{"compound": "Mg2ZnP2", "space_group": "P3m1", "method": "PBEsol, with the gap widened to HSE06's", "electronic dielectric constant with a scissor shift to the HSE06 band gap": 9.8, "static dielectric constant with the band gap corrected to the HSE06 value": 25.6}
{"compound": "indium(II) sulfide (InS)", "space_group": "P63/mmc", "method": "PBEsol, with the gap widened to HSE06's", "electronic dielectric constant with a scissor shift to the HSE06 band gap": 6.1, "static dielectric constant with the band gap corrected to the HSE06 value": 8.7}